Computed values

PbSnS2 in Pmm2 by DFT (r2SCAN) → unit cell volume (Z = 1) 104.3 Å³
V2CGe in P63/mmc by DFT (PBEsol) → unit cell volume 92.95 Å³, number of formula units Z 2
cubic Hf3ZrRu4Co16 in #215 by DFT (r2SCAN) → cell volume 306.4 Å³, number of formula units Z 1
monoclinic PdPt4Te in #8 by PET-OMat-S (machine-learned potential) → unit cell volume 202.3 Å³, number of formula units Z 2, volume per atom 16.86 Å³
monoclinic C14H10Br2CoN2S2 in #13 by r2SCAN+rVV10 → unit cell volume (Z = 2) 750.8 Å³
orthorhombic MnCoB2 in #26 by hybrid DFT (HSE06) (remark: doubtful: it relaxed to a cell whose proportions differ from the given one's by over 8%) → unit cell volume (Z = 2) 70.54 Å³
monoclinic MnPd10 in #12 by DFT (r2SCAN) (remark: doubtful) → volume of the unit cell 328.3 Å³, number of atoms in the cell 22
rock-salt magnesium sulfide in #225 by DFT (r2SCAN) → unit-cell volume 140.9 Å³, number of formula units Z 4
orthorhombic KAlZr2O6 in #38 by DFT (PBEsol) → cell volume V 360.3 Å³, number of formula units Z 2
Ag2MnN2 in P-3m1 by AM05 → cell volume (5 atoms) 57.52 Å³, volume per atom 11.50 Å³
tetragonal ScAsO4 (scandium arsenate) in #88 by optB88-vdW → unit-cell volume (Z = 4) 255.1 Å³
hexagonal HfN6 in #176 by DFT (r2SCAN) → cell volume (Z = 2) 191.0 Å³